First-principles data

TiSiO4 (titanium orthosilicate) (P-42_1m)
functional: r²SCAN+D3(BJ)-ATM
unit cell volume (12 atoms): 108.0 Å³

SnGe (F-43m)
functional: DFT (PBEsol)
conventional cell volume (8 atoms): 230.5 Å³
volume per atom: 28.81 Å³